Calculated properties

Compound  Symmetry  Method  Result
NiCoLaP2  I-4m2  r2SCAN  second-order elastic constant C11 248 GPa; second-order elastic constant C12 49.6 GPa; second-order elastic constant C13 92.5 GPa; second-order elastic constant C33 138 GPa; second-order elastic constant C44 66.3 GPa; second-order elastic constant C66 80.4 GPa
TiUCdO6  P-31c  r²SCAN shifted to the HSE06 gap  refractive index n (λ → ∞) 2.18; electronic contribution to the dielectric constant 4.76; optical constant n at 589 nm 2.25; birefringence in the long-wavelength limit 0.250; birefringence Δn at 589 nm 0.280; Abbe number V_d 23